1. Sr6Cr2RuO12 (#2): r2SCAN+U hull distance 6 meV/atom, mass density 5.49 g/cc
2. tetragonal PbTiO3 (#99): r2SCAN meta-GGA peak center of the strongest Raman line 249 1/cm, strongest Raman peak area as % of total spectral area 22, Raman scattering efficiency S of the strongest mode 830 ×10⁻⁹ per cm per sr, Raman scattering efficiency dS/dΩ summed over all modes 3800 ×10⁻⁹ per cm per sr, ⟨ε_∞⟩ 5.94 [observed: electronic permittivity = 6.25]
3. Fe(H2PO4)2·2H2O (#14): r2SCAN+U+rVV10 u_rms(P) along a at 298 K 0.100 Å, P rms displacement from equilibrium along b, ⟨u_b²⟩^(1/2), at 298 K 0.092 Å, root-mean-square displacement of phosphorus along the c axis at 298 K 0.083 Å, u_rms(O) along a at 298 K 0.125 Å, O rms displacement from equilibrium along b, ⟨u_b²⟩^(1/2), at 298 K 0.125 Å, root-mean-square displacement of oxygen along the c axis at 298 K 0.116 Å
4. AuSb2 (#205): r2SCAN meta-GGA density of states at the Fermi level 0.42 per eV per atom
5. CrZn8 (#139): r2SCAN meta-GGA σ_abs/V for a small spherical nanoparticle in water at λ = 400–700 nm 12 μm²/μm³, σ_abs/V for a small spherical nanoparticle in water at λ = 700–1350 nm 2.5 μm²/μm³
6. CaRhGa (Pnma): r2SCAN meta-GGA density of states at the Fermi level 0.41 per eV per atom
7. ZrNi6Ga (#123): r2SCAN meta-GGA stiffness coefficient c11 276 GPa, stiffness coefficient c12 142 GPa, stiffness coefficient c13 167 GPa, stiffness coefficient c33 255 GPa, stiffness coefficient c44 122 GPa, stiffness coefficient c66 99.1 GPa
8. Pt(111) on LaInO3(100) (orthorhombic perovskite structure): r2SCAN+rVV10 (remark: this method failed a lab check: a work of adhesion's change between two substrates) ideal work of separation 1.69 J/m², adhesion work (no more than twice the surface energy of the metal) 1.69 J/m², wetting angle θ 101 degrees
9. chalcopyrite BeSnP2: HSE06 hybrid DFT calculated minimum direct band gap 1.77 eV
10. Fd-3m MgAl2O4(100) on Fm-3m Rh(100): r2SCAN+rVV10 (remark: this method missed its lab check) film electronic permittivity (out-of-plane) 2.94
11. beta-Si3N4, point defect Mg_i, in the growth limit that most favours this defect: r2SCAN with HSE06 band edges (remark: further charges may be stable) charge-state +2 formation energy (E_F at the VB maximum) -2.65 eV, charge-state +1 formation energy (E_F at the VB maximum) 1.65 eV, charge-state 0 formation energy (E_F at the VB maximum) 6.61 eV
12. MgO, point defect Ag_i: HSE06 hybrid DFT zero-phonon line for hole capture in charge state 0 5.64 eV, lattice relaxation energy for hole capture by the 0 charge state 0.80 eV, mean phonon energy ħω for hole capture at q = 0 84 meV, classical barrier for nonradiative hole capture in charge state 0 7.36 eV, photoluminescence peak energy for radiative recombination of a valence-band hole with the defect in charge state 0 4.84 eV, emission FWHM at 300 K for hole capture in charge state 0 0.63 eV